First-principles data

[DFT-r2SCAN] K2NiF4-type K2CoF4 (I4/mmm) (remark: other calculations of this phase find no net moment): net moment per formula unit = 3.00 μB
[PBEsol+SOC] NaTiAlTaO6 (R3) (remark: another spin order may be lower): net moment per formula unit = 0.99 μB
[DFT (LDA)] CrNb2CN2 (Imm2) (remark: another spin order may be lower): net moment per formula unit = 1.61 μB
[DFT-HSE06] Lu2Sn2O7 (Fd-3m): net moment per formula unit = 0.00 μB